First-principles data

crystal; symmetry; functional; remark; formation energy [eV/atom]; measured
AlB2-type MnB2; #191; LAK; -; -0.28; formation enthalpy -94.1 kJ/mol, or -0.325 eV/atom (hexagonal, 298.15 K)
Hf2ZrMoO8; #111; DFT-LDA; doubtful: it includes the strain energy of another functional's geometry; -3.37; -
CrPt6As; P4/mmm; DFT-LDA; -; -0.06; -
CeVF6; #12; r2SCAN+U; -; -3.76; -